Cu2MoTe5 [P1] by r2SCAN+rVV10 => unit-cell volume 1652 Å³, number of atoms in the cell 64
Hf2CoCu [No. 123] by r2SCAN meta-GGA => unit-cell volume (4 atoms) 63.85 Å³, volume per atom 15.96 Å³
In3GaPSb3 [No. 160] by DFT (PBEsol) => cell volume (hexagonal axes) 736.9 Å³, number of formula units Z 3, volume per atom 30.70 Å³
MgZnSi2Sb3P [P1] by HSE06 hybrid DFT => volume of the unit cell 210.4 Å³, number of formula units Z 1
Mg2TiO4 [No. 164] by r2SCAN meta-GGA => volume of the unit cell 158.5 Å³, number of atoms in the cell 14
Mg3ZnO4 [No. 221] by revPBE+U+D3(BJ)-ATM => unit-cell volume 75.86 Å³, number of atoms in the cell 8
Ga4AlP5 [Imm2] by DFT (PBE) => unit cell volume (20 atoms) 416.9 Å³
Cr2AsSe [P-6m2] by r2SCAN meta-GGA => cell volume V (Z = 1) 72.12 Å³, volume per atom 18.03 Å³